Simulation summary

formula & space group & theory & remark & result \\
\hline
Sr2MnSbO6 & I4/m & r²SCAN+U & - & cell volume 249.8 Å³; number of formula units Z 2; volume per atom 12.49 Å³ \\
SbGaSe2Te & Cm, #8 & HSE06+D3(BJ) & doubtful: it relaxed to a cell whose proportions differ from the given one's by over 8% & unit cell volume 494.8 Å³; number of formula units Z 4 \\
Ca2PbO4 (dicalcium lead tetraoxide) & Pbam, #55 & PET-OMAD-S (machine-learned potential) & - & unit-cell volume (Z = 2) 191.6 Å³ \\
InGaPAs & Cm, #8 & PET-OMat-S (machine-learned potential) & - & cell volume (16 atoms) 400.7 Å³; volume per atom 25.05 Å³ \\
Cu4Zn2Si2Te7Se & P1, #1 & PET-OMAD-S (machine-learned potential) & - & unit cell volume 407.5 Å³; number of atoms in the cell 16 \\
PtSc6Cl10 & P-1 & HSEsol & - & unit cell volume 401.9 Å³; number of formula units Z 1 \\
HfZrS2Se2 & Cm, #8 & MACE-MPA-0+D3(BJ) (machine-learned potential) & - & unit cell volume 276.6 Å³; number of atoms in the cell 12 \\
NaRb2TlI6 & R-3, #148 & vdW-DF3-opt1 & - & conventional cell volume (hexagonal axes) 1242 Å³; number of formula units Z 3 \\